DFT results

Compound; Symmetry; Method; Result
Be2SeS; P63mc; HSE06; "conventional cell volume 125.4 Å³; number of atoms in the cell 8"
Cu2O2Pb; C2/c; PW91; cell volume (Z = 4) 309.7 Å³
Ta2Mo; Cmcm; PBEsol; unit cell volume (12 atoms) 201.1 Å³
C3GeSi4; Cm; PET-MAD-S 1.6 (machine-learned potential); "cell volume 204.0 Å³; number of atoms in the cell 16; volume per atom 12.75 Å³"
BO6Sc3; P6_3/m; r2SCAN; unit cell volume (Z = 2) 237.4 Å³
Pd4PtAg4; I4/mmm; PBEsol; "unit cell volume (Z = 2) 277.4 Å³; volume per atom 15.41 Å³"
cubic CaO3Ti; Pm-3m; HISS; conventional cell volume (Z = 1) 56.10 Å³
K2CrCl5·H2O; Pnma; r2SCAN+U; "cell volume 928.8 Å³; number of formula units Z 4"
ErGa4LuNi2; Amm2; PBEsol; "unit cell volume 260.3 Å³; number of atoms in the cell 16"
AlAu4In2Sr; R-3m; r2SCAN; unit cell volume (hexagonal axes, 24 atoms) 529.0 Å³
HfSi8TaTi6; Pmm2; r2SCAN; "volume of the conventional unit cell (Z = 1) 239.4 Å³; volume per atom 14.96 Å³"
F6NaU; Fm-3m; r2SCAN; "unit cell volume 660.5 Å³; number of atoms in the cell 32; volume per atom 20.64 Å³"
wurtzite HgTe; -; r2SCAN+rVV10; "unit-cell volume 139.1 Å³; number of atoms in the cell 4"
Ac4Ga3NiO12; I4/mmm; r2SCAN+U; "conventional cell volume 487.6 Å³; number of formula units Z 2"
CsCl-type AuEr; -; r2SCAN; "conventional cell volume 44.26 Å³; number of atoms in the cell 2; volume per atom 22.13 Å³"
BaSr3SbBr5; Imm2; PBEsol; "cell volume V (20 atoms) 723.6 Å³; volume per atom 36.18 Å³"